According to LDA, cubic W$_3$Pt (Pm$\bar{3}$m) has a unit-cell volume (4 atoms) of 60.54 Å³. According to LDA, rhombohedral MgZnSe$_2$ (R3m) has a volume of the conventional unit cell (hexagonal axes) of 279.8 Å³ and a number of formula units Z of 3.